Simulation summary

According to DFT (PBEsol), Hf<sub>2</sub>SrCa<sub>2</sub>O<sub>7</sub> [I4/mmm] has a unit cell volume (24 atoms) of 334.4 Å³.